{"compound": "Ta2Nb2VN5", "space_group": "Imm2", "method": "GGA-PBEsol", "unit-cell volume (Z = 2) [Å³]": 203.4}
{"compound": "löllingite (iron diarsenide)", "method": "GGA-PBEsol", "unit-cell volume [Å³]": 88.72, "number of atoms in the cell": 6, "volume per atom [Å³]": 14.79}
{"compound": "rock salt NaCl", "method": "GGA-PBE", "unit-cell volume (8 atoms) [Å³]": 185.6}
{"compound": "ZrIrCuIn", "space_group": "F-43m", "method": "HSE03", "unit-cell volume [Å³]": 271.5, "number of atoms in the cell": 16}
{"compound": "PtRh", "space_group": "P4/mmm, #123", "method": "r²SCAN", "unit-cell volume (Z = 1) [Å³]": 29.00}
{"compound": "Sc3Hf5N8", "space_group": "R-3m, #166", "method": "r²SCAN", "unit-cell volume (hexagonal axes, Z = 3) [Å³]": 551.0}
{"compound": "barium tin tetrafluoride", "space_group": "R-3m, #166", "method": "SevenNet-l3i5 (machine-learned potential)", "unit-cell volume (hexagonal axes) [Å³]": 336.2, "number of atoms in the cell": 18}
{"compound": "Cs2Ag2SnS4", "space_group": "P2/c, #13", "method": "r²SCAN", "unit-cell volume (18 atoms) [Å³]": 556.4}
{"compound": "gamma-lithium iron dioxide", "method": "HSE", "unit-cell volume (Z = 4) [Å³]": 142.6}
{"compound": "Sc2ZrZn3", "space_group": "P4/mmm, #123", "method": "r2SCAN+SOC", "unit-cell volume [Å³]": 110.5, "number of formula units Z": 1}
{"compound": "Co4Ni15Zn", "space_group": "P4/mmm", "method": "r²SCAN", "unit-cell volume [Å³]": 213.8, "number of formula units Z": 1}
{"compound": "1T-tin(IV) selenide", "method": "r2SCAN+rVV10", "unit-cell volume (3 atoms) [Å³]": 79.18, "volume per atom [Å³]": 26.39}
{"compound": "Sr2TiSnO6", "space_group": "Fm-3m", "method": "AM05", "unit-cell volume (40 atoms) [Å³]": 511.2}
{"compound": "Sc3GeC", "space_group": "Pm-3m", "method": "r2SCAN+rVV10", "unit-cell volume (5 atoms) [Å³]": 86.50}
{"compound": "rhombohedral vanadium trioxide", "method": "SevenNet-l3i5 (machine-learned potential)", "unit-cell volume (hexagonal axes, 30 atoms) [Å³]": 321.8}
{"compound": "ZrNbRu2", "space_group": "P4/mmm, #123", "method": "optB86b-vdW", "unit-cell volume [Å³]": 65.86, "number of formula units Z": 1, "volume per atom [Å³]": 16.46}